Computed values

Task: estimate the SevenNet-l3i5+D3(BJ) (machine-learned potential) result for Zr3S2Se4 [R3] (pressure: 1.5 GPa).
Answer: lowest zone-center optical phonon frequency (negative if imaginary) 70.32 cm-1

Task: estimate the PBEsol result for wurtzite CdTe [P63mc] ([0001] axis strained uniaxially by +0.5%).
Answer: lowest zone-center optical phonon frequency (negative if imaginary) 27.59 cm-1